Computed values

K2GaF5 (P4/mmm, no. 123) by PET-MAD-S 1.6 (machine-learned potential) -> lowest optical-branch frequency at the BZ center (negative for an imaginary mode) 79.13 1/cm